Simulation summary

r2SCAN+U gives trigonal CeMnIrO₆ (cerium manganese iridium oxide) (#163) a convex hull distance ΔE_hull of 241 meV/atom, a density of states at the Fermi energy of 0.04 per eV per atom, a band-structure Sommerfeld coefficient γ_band of 0.81 mJ/(mol K²), a mass per unit volume of 7.28 g/cm^3 and a Fermi-level density of states g(EF) in the presence of SOC of 0.07 per eV per atom.